Calculated properties

| Crystal | Space group | System | Theory | Remark | Result |
|---|---|---|---|---|---|
| La2SbS | C2/m | - | DFT-r2SCAN | - | unit cell dimension a 6.271 Å; b-axis length 6.272 Å; cell length c 6.262 Å; theoretical density 5.820 g/cm3; ⟨d_NN⟩ 3.131 Å; average distance between S and its 6 nearest neighbours 3.134 Å |
| tetragonal Y4ScZn | #123 | - | DFT-r2SCAN | - | ρ × λ (worst axis) 214 ×10⁻¹⁶ Ω m² |
| hexagonal SrNbGe3 | #194 | - | DFT-r2SCAN | - | small-sphere absorption in water over the 400–700 nm range 12 μm²/μm³; small-sphere absorption in water over the 700–1350 nm range 4.5 μm²/μm³ |
| AlB2-type NbB2 | #191 | - | r2SCAN, for the best-conducting or the mean polarisation | above a zero of ε1 at 3.42 eV that is too damped to count | energy of the first plasmon for the polarisation of highest conductivity or averaged over polarisations 23.51 eV |
| VSiO3 | C2/c | at 300 K | r2SCAN+U | - | 50% quantile of the κ_L-weighted phonon frequency distribution for a 100 nm grain size 125 1/cm; 90% quantile of the κ_L-weighted phonon frequency distribution for a 100 nm grain size 289 1/cm |
| tetragonal Sr2CuIrO6 | #87 | - | DFT-r2SCAN | - | heat of formation -1.81 eV per atom |
| RbNi2F6 | Fd-3m | - | DFT-r2SCAN | - | mean local plus induced spin moment per Ni atom 1.49 Bohr magnetons |
| cubic pyrochlore Ca2Ta2O7 | - | - | GW (G0W0@r2SCAN) | - | calculated bandgap 4.62 eV |
| trigonal SrCuMgF6 | #163 | - | DFT-r2SCAN | - | m(Cu) 0.79 Bohr magnetons |
| monoclinic InAl2P3 | #9 | V_In | DFT-HSE06 | further charges may be stable | (+/2-) transition level above the valence band 1.35 eV; (+/2-) transition level below the conduction band 0.97 eV; (2-/3-) triple acceptor level above the valence band 1.59 eV; (2-/3-) triple acceptor level below the conduction band 0.73 eV |
| orthorhombic LaCoO3 (100) surface | #62 | O termination above LaCoO | DFT-r2SCAN | - | outward relaxation of surface O atoms relative to the slab center -0.23 Å |
| monoclinic Fe2AsP3 | #6 | - | DFT-r2SCAN | - | mean atoms-in-molecules (AIM) charge on Fe 0.35 e; mean atoms-in-molecules (AIM) charge on As -0.06 e; mean atoms-in-molecules (AIM) charge on P -0.21 e |
| trigonal Ca2SeF2 | #164 | on the lattice of Ca2SF2 | DFT-PBEsol | doubtful | hole effective mass m_h* harmonically averaged over directions 0.826 m₀ |
| orthorhombic Pd2As | #36 | hole transport | HSE06+SOC | - | thermoelectric power (TEP) at 900 K with doping of 1e+18 per cubic centimetre 0 uV/K; thermoelectric power (TEP) at 900 K with doping of 1e+19 per cubic centimetre 0 uV/K; thermoelectric power (TEP) at 900 K with doping of 1e+20 per cubic centimetre 0 uV/K; thermoelectric power (TEP) at 900 K with doping of 1e+21 per cubic centimetre 6 uV/K |
| rhombohedral MgHg3SeTe3 | #160 | - | DFT-r2SCAN | without LO-TO splitting | highest-frequency Γ mode without LO–TO splitting 278 1/cm |
| AgNi3Cu2 | P-3m1 | on the lattice of CoNi3Cu2 | PET-OMat-S (machine-learned potential) | - | elastic stiffness coefficient c44 69.56 GPa; isotropic Poisson ratio (VRH) 0.347; longitudinal acoustic velocity (polycrystalline average) 6.016 km s⁻¹; aggregate shear-wave velocity V_S 2.915 km s⁻¹; Debye temperature (elastic) 437.1 K |
| triclinic RbSe3S | #2 | - | r2SCAN+rVV10 shifted to the HSE06 gap | - | refractive index at 589 nm nearly normal to the bc plane 2.24; n(589 nm) at 16° from the b axis 2.52; principal index of refraction at λ = 589 nm with vibration direction 8° from c 3.19 |
| orthorhombic SrNiAl4 | #63 | - | DFT-r2SCAN | - | spectral width of the hyperbolic regime 0.00 eV; mean imaginary dielectric constant ε₂ due to interband transitions at wavelengths of 800 to 2500 nm 42 |
| LiBeBO3 | P21/c | (010) surface | DFT-r2SCAN | - | surface energy 0.18 J m-2 |
| C8H6S2 | P21/c | +3.6% shear strain between [001] and [010] | r2SCAN+D3(BJ) | - | lowest Γ-point phonon frequency excluding acoustic modes (imaginary reported as negative) 35.46 1/cm |
| monoclinic Mg6In2Ga | #12 | - | DFT-r2SCAN | - | L* 94; CIE a* 0.00; CIELAB b* -1; chroma in the CIE L*a*b* colour space 1 |
| tetragonal NpCuAs2 | #129 | - | DFT-r2SCAN | - | EFG V_zz (Cu) 0.27 ×10²¹ V/m²; electric field gradient asymmetry η at the copper nucleus 0.00; absolute value of the nuclear quadrupole coupling constant of copper 1.43 MHz; highest Cu NQR frequency 0.716 MHz |
| BaSi6 on top of GaN(10-10) | - | - | DFT-r2SCAN | - | interfacial energy per unit area (γ_int) 0.19 J m-2 |
| SrZrO3/LaIn0.75Lu0.25O3 on Ba0.5Pb0.5SnO3(001) | - | - | a dielectric-dependent hybrid+SOC | this method failed a lab check: barrier for electrons | ΔE_c (LaIn0.75Lu0.25O3 relative to SrZrO3) 0.048 eV |
| tetragonal TiIrPtZn | #119 | - | DFT-r2SCAN | - | phonon energy at which the cumulative resistivity at 77 K reaches 50% of its total 12 meV |
| hexagonal FeInO3 | #194 | - | DFT-r2SCAN | - | mean local plus induced spin moment per Fe atom 4.72 Bohr magnetons |
| hexagonal Mn3CdGe2 | #191 | - | DFT-HSE06 | - | atomic volume 19.4 Å3/atom |
| monoclinic TaS3 | #11 | - | r2SCAN+rVV10 | - | C11 204 GPa; C12 28.5 GPa; C13 17.1 GPa; C22 225 GPa; C23 23.3 GPa; C33 71.4 GPa |
| triclinic In4Sn3O12(01-1) with a δ-NbN(100) overlayer | - | - | r2SCAN+rVV10 | - | closest atomic contact across the interface 1.94 Å; dipole potential step across the interface -1.90 eV |
| Mg2Co3MnS8 | R-3m | - | DFT-r2SCAN | metallic, and in good metals electrons carry most of the heat | Pugh ratio (K/G) 2.75; longitudinal sound velocity v_L 6.13 km s⁻¹; v_t 3.03 km s⁻¹; v_m 3.40 km s⁻¹; Debye temperature T_D 392 K; lower limit of lattice thermal conductivity 1.0 W m-1 K-1 |
| LuAl3C3 | P63/mmc | electrons | HSE06+SOC | - | (S²σ/τ)_max at T = 300 K 10 ×10¹⁰ W/(m K² s); (S²σ/τ)_max at T = 600 K 29 ×10¹⁰ W/(m K² s); (S²σ/τ)_max at T = 900 K 54 ×10¹⁰ W/(m K² s) |
| cubic BeSe(110) with a tetragonal HfSiS(001) overlayer | - | - | r2SCAN+rVV10 | this method failed a lab check: work of separation | ideal work of separation 0.54 J m-2 |